Simulation summary

r2SCAN gives SrY$_3$Zn$_4$ [P4/mmm, No. 123] a mean interband ε2 from 800 to 2500 nm of 22. G0W0 with spin-orbit coupling predicts that In$_3$GaN$_4$ [Cm, No. 8] has a calculated band gap of 0.82 eV.